First-principles data

At the r²SCAN+rVV10 level, Ga2SeO6 [P4_2/mnm, #136] shows a unit cell volume (18 atoms) of 171.9 Å³.
At the PBEsol level, NbWMoNi [F-43m] shows a conventional cell volume (Z = 4) of 237.1 Å³ and a volume per atom of 14.82 Å³.
According to r2SCAN, VFeCoAl [F-43m, #216] has a cell volume (16 atoms) of 184.5 Å³ and a volume per atom of 11.53 Å³.
According to SevenNet-0 (machine-learned potential), Hf2Zr4CB5 [P3m1, #156] has a cell volume V (12 atoms) of 170.6 Å³.
At the PBEsol level, Rh3Ga [Pm-3m, #221] shows a unit-cell volume (Z = 1) of 54.41 Å³.
At the r2SCAN level, LiAgTa2Se6 [R3, #146] shows a unit-cell volume (hexagonal axes) of 682.6 Å³ and a number of atoms in the cell of 30.
According to PET-OMat-S+D3(BJ) (machine-learned potential), Se (selenium) [C2, #5] has a conventional cell volume of 151.8 Å³, a number of atoms in the cell of 6 and a volume per atom of 25.29 Å³.
At the LDA level, MgGe2O3 [P4mm] shows a cell volume V (Z = 2) of 167.6 Å³.
At the r2SCAN level, Cu5ZnGa2 [I4/mmm] shows a cell volume of 199.4 Å³, a number of formula units Z of 2 and a volume per atom of 12.46 Å³.
According to r²SCAN+rVV10, thoreaulite (SnTa2O6) has a unit cell volume (Z = 4) of 460.8 Å³.
At the r2SCAN level, Ge2N2O [Imm2, #44] shows a volume of the unit cell (10 atoms) of 140.2 Å³ and a volume per atom of 14.02 Å³.
At the PBEsol level, Mg4PdCu2 [R-3m] shows a conventional cell volume (hexagonal axes, 21 atoms) of 357.0 Å³.